Computed values

Q: What does rev-vdW-DF2 give for KMoO₃ (Pm3̄m)?
A: The net magnetic moment is 0.00 μB/formula unit.

Task: estimate the r2SCAN+rVV10 result for HgSe2 (C2/c).
Answer: total spin moment per formula unit 0.00 μB

Task: estimate the r2SCAN+U+rVV10 result for Cu₂WO₄ (I4̄2d).
Answer: total spin moment 0.00 μB per formula unit

Q: What does r2SCAN meta-GGA give for Pd2HgTl (Fm-3m)?
A: The magnetic moment is 0.00 μB per formula unit.

Task: estimate the r2SCAN+rVV10 result for Bi2O2(TeO3) (P1).
Answer: net magnetic moment 0.00 μB per formula unit

Task: estimate the r2SCAN+rVV10 result for LiNb₂Se₄ (Pnnm).
Answer: net moment per formula unit 0.00 μB

Q: What does MS1 give for ScZrCoZn (P4mm) (remark: other calculations of this phase find no net moment)?
A: The net moment is 0.81 μB/formula unit.

Q: What does r2SCAN meta-GGA give for TiRuTeO7 (P21/c)?
A: The total magnetic moment is 0.00 μB per formula unit.

Task: estimate the HSE06 hybrid DFT result for AlMo₂O₆ (P4₂/mnm).
Answer: net moment per formula unit 0.00 μB

Task: estimate the r2SCAN meta-GGA result for BeZnGe₂As₄ (Pc).
Answer: net moment 0.00 μB/formula unit

Q: What does r2SCAN meta-GGA give for MgZn2-type UNi₂ (remark: other calculations of this phase find no net moment)?
A: The total spin moment per formula unit is 1.40 μB.

Q: What does r2SCAN+rVV10 give for YMnAl (Imma)?
A: The total spin moment is 0.00 μB per formula unit.

Task: estimate the r2SCAN+rVV10 result for NaPb (R3̄m).
Answer: magnetic moment 0.00 μB per formula unit

Q: What does r2SCAN meta-GGA give for Sc2Se2S (C2/m)?
A: The total magnetic moment is 0.00 μB per formula unit.

Q: What does PBE+U give for Na2Tl3MnF9 (Pmc21) (remark: another spin order may be lower)?
A: The magnetic moment is 3.0 μB per formula unit.

Task: estimate the r2SCAN+rVV10 result for Cs₆Ta₅NbBrF₃₅ (P1).
Answer: net magnetic moment 0.00 μB per formula unit

Task: estimate the r2SCAN meta-GGA result for RhPt₂Ag (R3̄m).
Answer: magnetic moment per formula unit 1.0 μB

Task: estimate the r2SCAN meta-GGA result for Ca3AsP (R3c).
Answer: total spin moment 0.00 μB/formula unit

Task: estimate the DFT (PBEsol) result for Ti₄Fe₂Ir₄Pd₂ZnGa₃ (Fmm2) (remark: another spin order may be lower).
Answer: net moment 0.96 μB/formula unit

Task: estimate the r2SCAN meta-GGA result for MnFeAl2 (Pmm2).
Answer: total magnetic moment 0.00 μB/formula unit

Q: What does r2SCAN meta-GGA give for Ti2NiGe2 (P-4m2)?
A: The magnetic moment is 0.00 μB/formula unit.

Task: estimate the r2SCAN+rVV10 result for Y₂C₂Te (Pnma).
Answer: total magnetic moment per formula unit 0.00 μB

Q: What does PW91+U give for BaCuF₂Cl₂ (R3̄m) (remark: another spin order may be lower)?
A: The magnetic moment per formula unit is 1.03 μB.

Q: What does r2SCAN meta-GGA give for Ca4RuO6 (R-3c)?
A: The total magnetic moment is 0.00 μB per formula unit.

Q: What does r2SCAN meta-GGA give for La₃Mg₄Rh₄ (Immm)?
A: The magnetic moment is 0.00 μB per formula unit.

Q: What does r2SCAN meta-GGA give for Ba₃Zn₂Ga₄ (P6̄2m)?
A: The net magnetic moment is 0.25 μB per formula unit.

Task: estimate the r2SCAN+U+rVV10 result for TlCo2Br6 (C2/c).
Answer: net magnetic moment 0.00 μB per formula unit

Task: estimate the revTPSS result for cubic perovskite BaRuO₃.
Answer: magnetic moment 2.16 μB per formula unit

Task: estimate the r2SCAN meta-GGA result for Sc₂Pt₄GaGe (P4/mmm).
Answer: magnetic moment 0.00 μB/formula unit

Task: estimate the r2SCAN+U result for Cr₂TiO₇ (C2) (remark: the magnetic order is undecided).
Answer: total spin moment per formula unit 2.0 μB

Q: What does r2SCAN meta-GGA give for CuZnV2O7 (C2)?
A: The magnetic moment per formula unit is 1.00 μB.

Q: What does r2SCAN meta-GGA give for A15 Nb₃Ga?
A: The total spin moment is 0.00 μB/formula unit.